{"compound": "Mn3Ru5", "space_group": "I4/mmm, No. 139", "method": "MACE-MPA-0 (machine-learned potential)", "remark": "not the ground state", "elastic constant C44 [GPa]": 155.9, "Poisson's ratio (Hill average)": 0.254, "longitudinal speed of sound in a polycrystal [km/s]": 5.929, "transverse speed of sound in a polycrystal [km/s]": 3.405, "elastic Debye temperature [K]": 475.8}
{"compound": "η′-Sn5Cu6", "method": "DFT-r2SCAN", "rms displacement along one axis at 298 K (Cu) [Å]": 0.100, "rms displacement along one axis at 298 K (Sn) [Å]": 0.095}
{"compound": "Pd3Na2O4", "space_group": "Immm, No. 71", "system": "at 600 K", "method": "DFT-r2SCAN", "median free path (heat carriers) [nm]": 18, "median speed (heat carriers) [km/s]": 3.0, "median lifetime (heat carriers) [ps]": 5.6}
{"compound": "Pd2AgLiF8", "space_group": "Cmmm, No. 65", "method": "DFT-HSE06", "sizes of the largest moments within atomic spheres (Pd) [μB]": 0.64}
{"compound": "Al3Ag2", "space_group": "P-1, No. 2", "method": "DFT-r2SCAN", "electrons per atom (filled shells, Ag 4d)": 9.7, "band centre from the Fermi level (filled shells, Ag 4d) [eV]": -5.86, "electrons per atom (filled shells, Al 3p)": 2.3, "band centre from the Fermi level (filled shells, Al 3p) [eV]": -4.31}
{"compound": "IrScH3", "space_group": "P4/mbm, No. 127", "method": "DFT-r2SCAN", "density [g/cm³]": 8.91, "energy above competing phases [meV/atom]": 228, "cohesive energy [eV/atom]": 4.06, "states at Fermi level [per eV per atom]": 0.39}
{"compound": "PdRbCsSi2", "space_group": "P3m1, No. 156", "method": "DFT-r2SCAN", "bulk modulus [GPa]": 19}
{"compound": "Tc2Nb4O15", "space_group": "C2/c, No. 15", "method": "DFT-r2SCAN", "density [g/cm³]": 5.44, "energy above competing phases [meV/atom]": 27, "cohesive energy [eV/atom]": 6.27}
{"compound": "β-strontium orthosilicate", "space_group": "P2_1/c, No. 14", "method": "DFT-r2SCAN", "volume [Å³/atom]": 14.0}
{"compound": "V3TiNa3O8", "space_group": "C2/m, No. 12", "method": "r²SCAN+U", "effective density of valence states at 300 K [per cm³]": 9.2e+19, "distance to the next valence band of its spin [eV]": 0.17, "distance to the valence top of the other spin [eV]": 0.13}
{"compound": "protactinium tetrachloride (PaCl4)", "space_group": "I4_1/amd, No. 141", "method": "r²SCAN+rVV10", "mean on site force constant (Pa) [N/m]": 196, "mean on site force constant (Cl) [N/m]": 76}
{"compound": "scandium monotelluride (ScTe)", "space_group": "P6_3/mmc, No. 194", "system": "at 300 K", "method": "DFT-r2SCAN", "median free path (heat carriers) [nm]": 27, "median speed (heat carriers) [km/s]": 2.2, "median lifetime (heat carriers) [ps]": 9.6}
{"compound": "Bi2GaSc6", "space_group": "P-62m, No. 189", "method": "DFT-r2SCAN", "mean Bader charge (Sc) [e]": 1.22, "mean Bader charge (Ga) [e]": -2.93, "mean Bader charge (Bi) [e]": -2.20}
{"compound": "CuTi4Si4", "space_group": "C2/m, No. 12", "method": "DFT-r2SCAN", "volume [Å³/atom]": 14.5}
{"compound": "Pd7Ta", "space_group": "C2/m, No. 12", "method": "DFT (LDA)", "calculated band gap [eV]": 0.00}
{"compound": "Cu2CeLaO2Se2", "space_group": "P4mm, No. 99", "method": "DFT-r2SCAN", "energy of formation [eV/atom]": -2.19}
{"compound": "Ga2Lu4O9", "space_group": "P2_1/c, No. 14", "system": "wavelength: 213, thickness: 1200, diameter: 40, bias: 3, gap: HSE06, bands: semilocal", "method": "AMSET (on r²SCAN's bands)", "mobility of electrons in the photodiode [cm²/(V s)]": 51.6, "mobility of holes in the photodiode [cm²/(V s)]": 3.2}
{"compound": "Cu6Ti2Sc", "space_group": "R-3m, No. 166", "method": "DFT-r2SCAN", "quadrupole coupling size (Ti) [MHz]": 14.9, "highest NQR line (Ti) [MHz]": 3.19, "field gradient Vzz (Cu) [×10²¹ V/m²]": 4.30, "field gradient's asymmetry (Cu)": 0.40, "quadrupole coupling size (Cu) [MHz]": 22.9, "highest NQR line (Cu) [MHz]": 11.7}
{"compound": "ZnHgS2", "space_group": "Pna2_1, No. 33", "method": "DFT-HSE06", "calculated band gap [eV]": 1.75}
{"compound": "amorphous As20In18Se62", "method": "r²SCAN+rVV10", "remark": "a learned potential made the glass", "density [g/cm³]": 4.903, "Young's modulus [GPa]": 22.008, "mean coordination": 3.077, "mean bond length [Å]": 2.592, "formation energy [eV/atom]": -0.267}
{"compound": "Co4La2B2SiGe", "space_group": "Amm2, No. 38", "method": "DFT-r2SCAN", "density of states within about 0.4 eV of the Fermi level [states/eV per atom]": 0.537, "highest zone-centre vibration of the computed cell [cm⁻¹]": 590.1, "energy of mixing from LaCo2BGe and LaCo2BSi in the I4mm structure [meV/atom]": 1.336}
{"compound": "full-Heusler SnCo2Mn", "system": "substitutional Na impurity at the Sn site, 1 in 8", "method": "DFT-r2SCAN", "density of states within about 0.4 eV of the Fermi level [states/eV per atom]": 0.756, "spin polarisation near the Fermi level [%]": -19.34, "net spin moment of the cell [μB]": 41.08, "largest spin moment on one atom [μB]": 3.430}
{"compound": "Ni4Y3Ca3", "space_group": "Amm2, No. 38", "method": "DFT-r2SCAN", "interband ε2 (0.5 eV)": 66, "interband ε2 (0.75 eV)": 48, "interband ε2 (1 eV)": 40, "interband ε2 (1.25 eV)": 30, "interband ε2 (1.5 eV)": 25, "interband ε2 (2 eV)": 16}
{"compound": "Ca2AgO3", "space_group": "C2/m", "method": "DFT-r2SCAN", "hole mass (along b) [m_e]": 0.18, "hole mass (at 17° from a) [m_e]": 3.4, "hole mass (at 17° from the normal to the ab plane) [m_e]": 31}
{"compound": "β-tantalum oxynitride", "space_group": "P2_1/c, No. 14", "system": "substitutional C impurity at the O site, in the growth that favours it most", "method": "r²SCAN with HSE06 band edges", "remark": "further charges may be stable", "formation energy with Fermi level at valence band top (charge -2) [eV]": 8.31}
{"compound": "BeCu2GeS4", "space_group": "I-42m, No. 121", "system": "electrons as charge carriers", "method": "r²SCAN with spin–orbit coupling", "remark": "The undoped crystal's own electrons and holes change the coefficient by 10 μV/K or more up to 10¹⁸ per cm³ at 600 K and up to 10¹⁹ at 900 K, and the second set's often at heavier doping and lower temperature too. Those values hang on the gap, and on giving electrons and holes the same relaxation time. r2SCAN usually makes a gap too narrow. HSE06 gives these bands a gap of 1.53 eV", "Seebeck coefficient at 300 K (doping 1e+18 per cm³) [μV/K]": -468, "Seebeck coefficient at 300 K (doping 1e+19 per cm³) [μV/K]": -275, "Seebeck coefficient at 300 K (doping 1e+20 per cm³) [μV/K]": -118, "Seebeck coefficient at 300 K (doping 1e+21 per cm³) [μV/K]": -31}
{"compound": "PbZnSSe", "space_group": "Cm", "method": "DFT-PBEsol", "density [g/cm³]": 6.553, "mean distance to the nearest neighbour [Å]": 2.501, "lattice constant a [Å]": 15.00, "lattice constant b [Å]": 3.916, "lattice constant c [Å]": 6.797, "β of the conventional cell [°]": 103.2}
{"compound": "MgGe3O6", "space_group": "P312", "system": "temperature: 300, mass of: Mg, mass: 112.0", "method": "Boltzmann equation in r²SCAN, with Mg's mass set to 112", "mean lattice thermal conductivity at 300 K by the Boltzmann equation in r2SCAN, with one element's mass changed [W/(m K)]": 24.32, "lattice thermal conductivity in its best direction at 300 K by the Boltzmann equation in r2SCAN, with one element's mass changed [W/(m K)]": 27.62, "lattice thermal conductivity in its worst direction at 300 K by the Boltzmann equation in r2SCAN, with one element's mass changed [W/(m K)]": 17.70, "ratio of the best direction's lattice thermal conductivity to the worst's at 300 K by the Boltzmann equation in r2SCAN, with one element's mass changed": 1.56, "mean lattice thermal conductivity with one isotope of each element at 300 K by the Boltzmann equation in r2SCAN, with one element's mass changed [W/(m K)]": 25.41, "mean width of the phonons, as a share of their frequency, at 300 K by the Boltzmann equation in r2SCAN, with one element's mass changed [%]": 1.02}
{"compound": "CoTl2LiF6", "space_group": "Immm, No. 71", "method": "r²SCAN+U shifted to the HSE06 gap", "refractive index at 589 nm (along a)": 2.02, "refractive index at 589 nm (along b)": 2.25, "refractive index at 589 nm (along c)": 2.03}
{"compound": "TlAg6O11N", "space_group": "Fmm2, No. 42", "method": "DFT-r2SCAN", "colour CIELAB (L*)": 66, "colour CIELAB (a*)": -10, "colour CIELAB (b*)": 8, "colour CIELAB (C*)": 13}
{"compound": "ZnRaS2", "space_group": "Cmcm, No. 63", "method": "r²SCAN+rVV10", "energy above hull [meV/atom]": 15, "cohesive energy [eV/atom]": 4.01, "density [g/cm³]": 5.76, "formation energy with spin-orbit coupling [eV/atom]": -1.635}
{"compound": "ZnO2", "space_group": "Pa-3", "method": "DFT-r2SCAN", "mean linear thermal expansion (100 K) [ppm/K]": 3.5, "mean linear thermal expansion (200 K) [ppm/K]": 7.4, "mean linear thermal expansion (300 K) [ppm/K]": 9.1, "mean linear thermal expansion (400 K) [ppm/K]": 10.0, "mean linear thermal expansion (500 K) [ppm/K]": 10.4, "mean linear thermal expansion (700 K) [ppm/K]": 10.8}